Simulation summary

Calculations on alpha-BaCu<sub>2</sub>Se<sub>2</sub> (ε<sub>biax</sub> = -1.2% in the (001) plane) with r2SCAN meta-GGA yield a first-shell Cu bond distance (max.) of 2.704 Å and a (001) out-of-plane strain of 0.835 %.